r²SCAN predicts that Al₂Sr₂Ge₂P in C2/m, no. 12 has a Sr 4d projected DOS at the Fermi level (states/eV per Sr atom) of 0.21, an Al 3p projected DOS at the Fermi level (states/eV per Al atom) of 0.12, a Ge 4s projected DOS at the Fermi level (states/eV per Ge atom) of 0.040, a Ge 4p projected DOS at the Fermi level (states/eV per Ge atom) of 0.63 and a P 3p projected DOS at the Fermi level (states/eV per P atom) of 0.36.
HSE06 gives ZnCdMgO₃ in P6₃mc, no. 186 a calculated minimum vertical band gap of 2.100 eV.